First-principles data

crystal, symmetry, theory, cell volume [Å³], number of formula units Z
Ga3Al3Bi2N4, Cm, PBEsol, 372.3, 2